Computed values

r2SCAN meta-GGA predicts that the (010) surface plane of BeHgS2 (Pmn21, no. 31) (7.6 Å slab) has a surface ionization potential of 5.66 eV.
r2SCAN meta-GGA predicts that Ca7Ag2Au2 (Imm2, no. 44) has a ρλ figure of merit along the worst transport axis of 23.1 ×10⁻¹⁶ Ω m².
r2SCAN+rVV10 predicts that La6MnBr10 (P-1, no. 2) has a net magnetization of 0.00 μ_B/atom.
r2SCAN+rVV10 with HSE06 band edges gives a Br substitutional on Se (Br_Se) in Ge4Se9 (Pca21, no. 29) (on the 4a site, fractional coordinates 0.15, 0.34, 0.48) a trap level E_t − E_v (+1/0) of 1.26 eV, a trap depth E_c − E_t (+1/0) of 1.02 eV, a trap level E_t − E_v (0/−1) of 1.26 eV and a trap depth E_c − E_t (0/−1) of 1.01 eV.